Computed values

[r2SCAN with HSE06 band edges] La2MgNiO6 in R-3, N on O's site, in the growth that favours it most: E_f(q = +2, E_F = E_VBM) = 1.89 eV, E_f(q = +1, E_F = E_VBM) = 3.17 eV, E_f(q = 0, E_F = E_VBM) = 4.45 eV, E_f(q = -1, E_F = E_VBM) = 6.38 eV
[r2SCAN with HSE06 band edges] Sb2(SO4)3 in P21/c, oxygen self-interstitial (O_{i}), under the most favorable growth conditions for the defect: E_f(q = +2, E_F = E_VBM) = 0.24 eV, E_f(q = +1, E_F = E_VBM) = 1.89 eV, E_f(q = 0, E_F = E_VBM) = 3.18 eV, E_f(q = -1, E_F = E_VBM) = 4.36 eV, E_f(q = -2, E_F = E_VBM) = 6.25 eV